DFT results

crystal, symmetry, method, remark, net moment per formula unit [μB]
As2Cu2LiY, P-3m1, DFT (r2SCAN), -, 0.00
C9EuFHf17N35, P3m1, DFT (r2SCAN), the magnetic order is undecided, 7.00
Ta2Nb3Fe, Cm, DFT-PBEsol, -, 0.13
Gd2H3N, P-3m1, DFT (r2SCAN), -, 14.00
Zr4TaNbN6, P-62m, DFT (r2SCAN), -, 0.00
MgScZrN3, Imm2, DFT (r2SCAN), -, 0.00
Be8Fe4Sc, I4/mmm, DFT (r2SCAN), -, 0.00
CoF8Mg3, C2/m, DFT (r2SCAN), another spin order may be lower, 3.0
EuS4SnSr2, P4/mmm, DFT (r2SCAN), -, 0.00
AlCu2InO4, C2/c, DFT (r2SCAN), -, 0.00
Ho2C2Te, C2/c, DFT (r2SCAN), 4f moments left out, 0.00
O3Pu2, P-3m1, HSE12s, other calculations of this phase find no net moment, 10.0
Cs3NaO8Tc2, C2/m, DFT (r2SCAN), -, 0.00
CoMn, Pm-3m, DFT-PBEsol, -, 3.99
La4Pt3Ru, Pmm2, DFT (r2SCAN), -, 0.00
CoCr5, Cmmm, DFT (r2SCAN), not the ground state; doubtful, 2.87
CrLiNaSe4Ti, P2/m, DFT-PBEsol, another spin order may be lower, 3.93
Ta2MnRu, P4/mmm, DFT-PBEsol, -, 0.04
chalcopyrite AgFeSe2, -, DFT (LDA), -, 0.00
Al2GeMn3, Cmmm, DFT (r2SCAN), -, 0.00
Cu2NiPt, Cm, BLYP, doubtful, 0.00
Ni4Pt2W3, Immm, revTPSS, -, 0.00
CaCu2Se2, P-3m1, r²SCANh, -, 0.00
Rh4Sb4Sr3, I-43m, DFT (r2SCAN), -, 1.88
CuMnO6Se2, P2_1/c, PBE+U, another spin order may be lower, 4.0
BCl2GaH4, P2_1/m, r²SCAN+D4, -, 0.00
Y8O10(O2)F2, Cm, DFT (r2SCAN), -, 0.00
Mn3NiZn4, Cmmm, DFT-PBEsol, another spin order may be lower, 8.98
Y2RuI2, P-3m1, r²SCAN+rVV10, -, 0.04
Cr3MnSe4, P2/m, hybrid DFT (HSE06), another spin order may be lower, 0.99
N3SrW, P1, HSE06+D3, -, 0.00
TiRuO4, P-421m, r²SCAN+U, -, 0.00